HSE06+SOC gives free carriers (electrons) in CuNbO3 (C2/m) a thermoelectric power at 900 K and a carrier density of 1e+18 cm⁻³ of -770 μV/K, a thermoelectric power at 900 K and a carrier density of 1e+19 cm⁻³ of -572 μV/K, a thermoelectric power at 900 K and a carrier density of 1e+20 cm⁻³ of -373 μV/K and a thermoelectric power at 900 K and a carrier density of 1e+21 cm⁻³ of -165 μV/K.